First-principles data

[r2SCAN+rVV10 with HSE06 band edges] WMo2Se2S4 (space group P3m1), S vacancy, site 1b at 1/3 2/3 0.42: emission width at 300 K (hole capture at charge -1) = 0.16 eV
[r2SCAN with HSE06 band edges] Sm2O2CN2 (space group P-3m1), point defect Cl(O) (remark: further charges may be stable): emission width at 300 K (hole capture at charge 0) = 0.57 eV
[r2SCAN with HSE06 band edges] ScAgSrSe3 (space group Pnma), point defect V(Se), 4c position, (x, y, z) = (0.12, 0.25, 0.87) (remark: further charges may be stable): emission width at 300 K (electron capture at charge +2) = 0.42 eV
[r2SCAN with HSE06 band edges] Al2SrGeO6 (space group C2/c), point defect V(Sr) (remark: further charges may be stable): emission width at 300 K (electron capture at charge -1) = 0.76 eV
[r2SCAN with HSE06 band edges] InY3O6 (space group R-3), point defect Mg(In), 3a position with (x, y, z) = (0, 0, 0): emission width at 300 K (electron capture at charge 0) = 0.65 eV
[r2SCAN with HSE06 band edges] Al2BaSb2O7 (space group R32), point defect V(O), at (-0.0, 0.59, 0.07), Wyckoff 18f: emission width at 300 K (electron capture at charge +1) = 0.60 eV
[r2SCAN+rVV10 with HSE06 band edges] Sr4Se3S (space group P4/mmm), interstitial S: emission width at 300 K (hole capture at charge -2) = 0.54 eV
[HSE06] scheelite-type CaMoO4 (space group I41/a), Cl on O's site (remark: further charges may be stable): emission width at 300 K (hole capture at charge 0) = 0.71 eV
[r2SCAN with HSE06 band edges] scandium orthovanadate (space group Cmcm), vanadium on the Sc site (remark: further charges may be stable): emission width at 300 K (hole capture at charge 0) = 0.62 eV
[r2SCAN+rVV10 with HSE06 band edges] Al2CaTe4 (space group P4/nbm), point defect Te(Al), 2d site at (0.75, 0.25, 0.5): emission width at 300 K (hole capture at charge 0) = 0.35 eV
[r2SCAN with HSE06 band edges] ferroelectric orthorhombic zirconium(IV) oxide, point defect Co(Zr): emission width at 300 K (electron capture at charge -1) = 0.68 eV
[HSE06] hexagonal lanthanum sesquioxide (space group P-3m1), point defect Co(La): emission width at 300 K (electron capture at charge 0) = 0.74 eV
[r2SCAN with HSE06 band edges] cerium(IV) orthosilicate (space group I4_1/amd), point defect Y(Ce) (remark: further charges may be stable): emission width at 300 K (electron capture at charge 0) = 0.55 eV
[r2SCAN with HSE06 band edges] Ruddlesden–Popper In2La2BaO7, point defect V(Ba): emission width at 300 K (electron capture at charge -1) = 0.62 eV
[HSE06] sinoite (disilicon dinitride oxide), point defect Sb(Si): emission width at 300 K (electron capture at charge 0) = 0.82 eV
[r2SCAN with HSE06 band edges] Cu6BaGe2S8 (space group Pbcm), substitutional vanadium impurity at the Cu site, reduced coordinates (0.05, 0.0, 0.63), position 8e (remark: further charges may be stable): emission width at 300 K (electron capture at charge +2) = 0.27 eV
[r2SCAN with HSE06 band edges] cubic hafnium vanadate (space group Pa-3), point defect Mo(V) (remark: further charges may be stable): emission width at 300 K (hole capture at charge 0) = 0.72 eV
[r2SCAN with HSE06 band edges] Hf3Ba2O8 (space group C2/m), point defect Hf(i) (remark: further charges may be stable): emission width at 300 K (hole capture at charge +3) = 0.62 eV
[HSE06] HfO2 (space group P42/nmc), interstitial Hf (remark: further charges may be stable): emission width at 300 K (hole capture at charge +3) = 0.60 eV
[r2SCAN with HSE06 band edges] GaAuS2 (space group Cc), point defect Fe(Ga): emission width at 300 K (electron capture at charge 0) = 0.22 eV
[r2SCAN with HSE06 band edges] cubic gallium monoarsenide, point defect As(Ga): emission width at 300 K (hole capture at charge 0) = 0.23 eV
[r2SCAN with HSE06 band edges] ordered Cd0.5Zn0.5S (space group P-4m2), point defect S(Zn): emission width at 300 K (hole capture at charge -1) = 0.56 eV
[r2SCAN with HSE06 band edges] B-type dysprosium sesquioxide, point defect Nd(Dy), atomic position 4i: 0.14, 0, 0.49 (remark: further charges may be stable): emission width at 300 K (electron capture at charge +1) = 0.64 eV
[r2SCAN with HSE06 band edges] SrSc2Se4O12 (space group P-1), point defect Sm(Sr): emission width at 300 K (hole capture at charge -1) = 0.70 eV
[r2SCAN with HSE06 band edges] tetragonal yttrium(III) phosphate, point defect C(O) (remark: further charges may be stable): emission width at 300 K (hole capture at charge -1) = 0.73 eV
[r2SCAN with HSE06 band edges] Gd2S3-type yttrium sesquioxide (space group Pnma), point defect C(O), 4c position, (x, y, z) = (0.13, 0.25, 0.78) (remark: further charges may be stable): emission width at 300 K (hole capture at charge +1) = 0.65 eV
[r2SCAN with HSE06 band edges] tetragonal scheelite BiVO4 (space group I41/a), Sn on Bi's site: emission width at 300 K (hole capture at charge -1) = 0.54 eV
[r2SCAN with HSE06 band edges] Hf2Na5F13 (space group C2/m), point defect F(i) (remark: further charges may be stable): emission width at 300 K (electron capture at charge 0) = 0.92 eV
[HSE06] 4H-SiC (space group P63mc), La on Si's site, site 2a at 0 0 0: emission width at 300 K (electron capture at charge 0) = 0.45 eV